DFT results

Ca4Pd3Ga (Pmm2) | r²SCAN | energy above hull (E_hull) 51 meV per atom | crystal binding energy relative to isolated atoms 3.59 eV per atom | density of states at the Fermi level 0.32 per eV per atom | bare Sommerfeld coefficient 6.00 mJ/(mol K²) | crystal density 4.70 g/cc
MnNiSi (P-62m) | r²SCAN | energy above hull (E_hull) 6 meV per atom | crystal binding energy relative to isolated atoms 4.71 eV per atom | density of states at the Fermi level 0.24 per eV per atom | bare Sommerfeld coefficient 1.68 mJ/(mol K²) | crystal density 6.50 g/cc
YRuAl (Pnma) | r²SCAN | energy above hull (E_hull) 18 meV per atom | crystal binding energy relative to isolated atoms 5.26 eV per atom | density of states at the Fermi level 0.47 per eV per atom | bare Sommerfeld coefficient 3.36 mJ/(mol K²) | crystal density 6.37 g/cc
YMg4Ni2 (P42/mnm) | r²SCAN | energy above hull (E_hull) 90 meV per atom | crystal binding energy relative to isolated atoms 2.99 eV per atom | density of states at the Fermi level 0.56 per eV per atom | bare Sommerfeld coefficient 9.17 mJ/(mol K²) | crystal density 3.77 g/cc